Simulation summary

crystal & symmetry & functional & result \\
\hline
SiTe2 & I213 & r²SCAN+rVV10 & unit cell volume (36 atoms) 1498 Å³ \\
Ca$_4$TeSIBr & #10 & r²SCAN+D3(BJ)-ATM+SOC & volume of the conventional unit cell (Z = 1) 227.4 Å³; volume per atom 28.42 Å³ \\
BiScO$_3$ & #161 & r2SCAN & conventional cell volume (hexagonal axes) 413.7 Å³; number of atoms in the cell 30 \\
PbSi$_5$ & #156 & PET-OMat-S (machine-learned potential) & unit cell volume 140.1 Å³; number of atoms in the cell 6 \\
SnGe$_3$O$_4$ & #1 & r²SCAN+rVV10 & conventional cell volume 131.4 Å³; number of atoms in the cell 8; volume per atom 16.42 Å³ \\
ZnCdSe$_2$ & #65 & AM05 & volume of the unit cell 429.2 Å³; number of formula units Z 4 \\
BeTe & P63mc & r2SCAN & unit cell volume (8 atoms) 181.0 Å³ \\
Si$_2$TeS$_3$ & #5 & LDA & volume of the conventional unit cell 284.6 Å³; number of formula units Z 2; volume per atom 23.72 Å³ \\